- L12 Rh3V: DFT (r2SCAN) elastic constant C44 211.5 GPa, Poisson's ratio (Hill average) 0.248, longitudinal speed of sound in a polycrystal 6.741 km/s, transverse speed of sound in a polycrystal 3.901 km/s, elastic Debye temperature 542.3 K
- Y4Ge2SeS (#10): DFT (r2SCAN) nearest neighbours (Y–Ge) 2.85 Å, nearest neighbours (Y–S) 2.92 Å, nearest neighbours (Y–Se) 2.95 Å
- SrCaPt2Ge6 (Amm2): PET-OMat-S (machine-learned potential) lowest optical phonon at the zone centre (negative if imaginary) 67.46 cm⁻¹
- Sr2NiTeO6 (Fm-3m), (100) surface, ending in half a plane of Sr2O2 over NiTeO4, Sr2O2 and NiTeO4, from the bulk band edges: hybrid DFT (HSE06) surface electron affinity 1.30 eV
- MgSc3O (#8): DFT (r2SCAN) states at the Fermi level per eV per atom of its element (Sc 3d) 0.98, states at the Fermi level per eV per atom of its element (O 2p) 0.031
- Ag2BaSiTe2S2 (#5): r2SCAN+rVV10 quadrupole coupling size (S) 16.1 MHz, highest NQR line (S) 8.96 MHz
- dichromium phosphide (Cr2P) (#62): PET-OMat-S (machine-learned potential) (remark: without LO-TO splitting) highest zone-center phonon 465 cm⁻¹
- SnCu5 (#65), at 16 GPa: DFT (r2SCAN) lattice constant a 3.715 Å, lattice constant b 10.48 Å, lattice constant c 3.704 Å, density 10.05 g/cm³, mean distance to the nearest neighbour 2.493 Å, shortest distance from Sn to its first shell of neighbours 2.593 Å
- TmN (100) covered by YSb (100): r2SCAN+rVV10 (remark: this method failed a lab check: work of separation) work of separation 0.74 J/m²
- SnCaSr (#216): hybrid DFT (HSE06) formation energy -0.66 eV per atom
- NiCs2Br5 (#107): r2SCAN+U+rVV10 electron effective mass 2.50 electron masses
- Bi2Pb2Te5 (#164): r2SCAN+rVV10 rms displacement along one axis at 298 K (Pb) 0.146 Å, rms displacement along one axis at 298 K (Bi) 0.121 Å, rms displacement along one axis at 298 K (Te) 0.126 Å
- Th2Se3 (Pnma): r2SCAN+rVV10 mean Bader charge (Th) 1.89 e, mean Bader charge (Se) -1.26 e
- SC16 aluminum arsenide: GFN1-xTB (tight binding) bulk modulus 67 GPa; vs measured: AlAs (zincblende, F-43m): bulk modulus = 74 GPa
- Cs2SiH6 (#164): r2SCAN + SOC valence spin splitting 0.00 meV, valence spin splitting coefficient α 0.00 eV Å, conduction spin splitting 0.00 meV, conduction spin splitting coefficient α 0.00 eV Å
- I4/mmm NbPd3(001) on I-42m Cu2CdGeSe4(001): r2SCAN+rVV10 (remark: this method failed a lab check: work of separation) work of separation 2.72 J/m²